Be4Te3Se [Amm2, orthorhombic] | PET-OMAD-S (machine-learned potential) | conventional cell volume 348.2 Å³ | number of formula units Z 2
2H-ScCuO2 | PET-OMat-S (machine-learned potential) | conventional cell volume (Z = 2) 104.5 Å³
ordered Cs0.5Rb0.5HCl2 [I422, tetragonal] | vdW-DF-cx | conventional cell volume 442.8 Å³ | number of atoms in the cell 16
HfGeSe4 [I41/a, tetragonal] | HSE06 | conventional cell volume 541.5 Å³ | number of formula units Z 4